{"formula": "monoclinic Cu6IrO8 (copper iridium oxide)", "sg": "P2/m, #10", "xc": "r²SCAN", "cell volume per atom [Å³/atom]": 12.1}
{"formula": "Fm-3m ScB12(100) on Cm AlGa3N4(010) [wurtzite (11-20)]", "xc": "r2SCAN+rVV10", "minimum distance across the interface d_min [Å]": 1.48, "interface dipole potential [eV]": 0.65}
{"formula": "tetragonal In2SeBr6", "sg": "I4/m, #87", "xc": "LDA", "computed bandgap [eV]": 1.04}
{"formula": "orthorhombic ScAlSe3 (scandium aluminum selenide)", "sg": "Ama2, #40", "xc": "HSE06", "high-frequency dielectric constant ε_∞": 5.60, "refractive index n": 2.37, "optical anisotropy Δn": 0.384, "electronic zero-frequency reflectivity R(0)": 0.165, "electronic part of the polarisability (α_el) [Å³ per formula unit]": 19.1}
{"formula": "hexagonal Ni12Pd2Si7 (nickel palladium silicide)", "sg": "P-6, #174", "xc": "r²SCAN", "formation energy from the elements [eV per atom]": -0.52}
{"formula": "rhombohedral CoTiF6 (cobalt titanium fluoride)", "sg": "R-3, #148", "case": "absolute temperature 600 K", "xc": "r2SCAN+U", "κ_L ∥ a (within one 100 nm grain) [W m-1 K-1]": 2.0, "κ_L ∥ b (within one 100 nm grain) [W m-1 K-1]": 2.0, "phonon thermal conductivity in the c direction inside one 100 nm grain [W m-1 K-1]": 2.5}
{"formula": "tetragonal PbB2Se4", "sg": "I422, #97", "case": "Bi incorporated on the Se sublattice, 1 out of 16", "xc": "TASK", "computed largest gap near E_F [eV]": 1.157, "computed HOMO-LUMO gap [eV]": 0.647}
{"formula": "BaSr3Mo4O12", "sg": "P4/nmm", "xc": "r2SCAN+U", "nearest-neighbour Mo–O distance [Å]": 1.89, "nearest-neighbour Sr–O distance [Å]": 2.80, "nearest-neighbour Ba–O distance [Å]": 2.88}